First-principles data

## ilmenite-type sodium manganese trichloride
DFT (PBEsol) results
conventional cell volume (hexagonal axes): 681.5 Å³
number of atoms in the cell: 30

## rhombohedral Sr3U4N9 (space group R3)
r2SCAN meta-GGA results
unit cell volume (hexagonal axes): 789.1 Å³
number of formula units Z: 3
volume per atom: 16.44 Å³

## orthorhombic Cd4ZnTe5 (space group Imm2)
Stillinger-Weber (force field) results
unit cell volume: 655.6 Å³
number of formula units Z: 2
volume per atom: 32.78 Å³

## rhombohedral ordered Hf0.5Zr0.5C (space group R-3m)
PET-OMat-S (machine-learned potential) results
unit cell volume (hexagonal axes, 12 atoms): 153.5 Å³
volume per atom: 12.79 Å³